First-principles data

According to diffusion Monte Carlo on cohesion (with LDA's fixed nodes), NaSi2N3 in Cmc21 has a cohesive energy by diffusion Monte Carlo of 5.39 eV per atom.